With DFT-r2SCAN, we obtain for AuIn2 co-doped with Cu (3 of 7 Au sites) and Zn (7 of 14 In sites) (remark: it fails the test of stability) a volume change relative to the constituent elements of 5.52 %, a ΔH_f of -0.1211 eV/atom and an energy above the convex hull of competing phases of 0.0983 eV/atom.
Calculations on Ni3Sn4 co-doped with Au (1 of 9 Ni sites) and Sb (1 of 12 Sn sites) with DFT-r2SCAN yield a volume change relative to the constituent elements of -11.7 %, a ΔH_f of -0.224 eV/atom and an energy above the convex hull of competing phases of 0.016 eV/atom.
Calculations on Cu10Sn3 co-doped with Co (4 of 20 Cu sites) and Bi (2 of 6 Sn sites) with DFT-r2SCAN (remark: it fails the test of stability) yield a volume change relative to the constituent elements of -10.11 %, a ΔH_f of 0.1363 eV/atom and an energy above the convex hull of competing phases of 0.1523 eV/atom.
Calculations on Ni13In9 with DFT-r2SCAN yield a volume change relative to the constituent elements of -14.6 %, a ΔH_f of -268 kJ/mol, an energy above the convex hull of competing phases of 119 kJ/mol, a tensile modulus of 142 GPa, a bulk modulus of 141 GPa and a modulus of elasticity in shear of 53 GPa.
Calculations on Ag9In4 with Cu on 7 of 36 Ag sites with DFT-r2SCAN yield a volume change relative to the constituent elements of -6.86 %, a ΔH_f of -0.0373 eV/atom and an energy above the convex hull of competing phases of 0.016 eV/atom.
With DFT-r2SCAN, we obtain for PtBi a volume change relative to the constituent elements of -11.7 %, a ΔH_f of -53.6 kJ/mol, an energy above the convex hull of competing phases of -13.6 kJ/mol, a tensile modulus of 88.8 GPa, a bulk modulus of 119 GPa and a modulus of elasticity in shear of 32 GPa.
Calculations on Ni3Al4 with 12/24 substitution of Ni atoms by Cu with DFT-r2SCAN yield a volume change relative to the constituent elements of -2.33 %, a ΔH_f of -0.434 eV/atom and an energy above the convex hull of competing phases of 0.012 eV/atom.
With DFT-r2SCAN, we obtain for Cu5Sn4 with Bi on 2 of 12 Sn sites a volume change relative to the constituent elements of -7.19 %, a ΔH_f of 0.00390 eV/atom and an energy above the convex hull of competing phases of 0.042 eV/atom.
With DFT-r2SCAN, we obtain for NiAl with 3/10 substitution of Ni atoms by Cu a volume change relative to the constituent elements of -9.78 %, a ΔH_f of -0.5578 eV/atom and an energy above the convex hull of competing phases of 0.0086 eV/atom.
Calculations on Ag3Sn with Pd on 9 of 18 Ag sites and Pb on 1 of 6 Sn sites with DFT-r2SCAN (remark: it fails the test of stability) yield a volume change relative to the constituent elements of -8.77 %, a ΔH_f of -0.286 eV/atom and an energy above the convex hull of competing phases of 0.053 eV/atom.
With DFT-r2SCAN, we obtain for Au7In3 with 2/18 substitution of In atoms by Sb (remark: it fails the test of stability) a volume change relative to the constituent elements of -4.12 %, a ΔH_f of -0.138 eV/atom and an energy above the convex hull of competing phases of 0.017 eV/atom.
Calculations on Cu9In4 with DFT-r2SCAN yield a volume change relative to the constituent elements of -9.65 %, a ΔH_f of -28.5 kJ/mol, an energy above the convex hull of competing phases of 18.6 kJ/mol, a tensile modulus of 141.500 GPa, a bulk modulus of 120.4 GPa and a modulus of elasticity in shear of 54.2 GPa.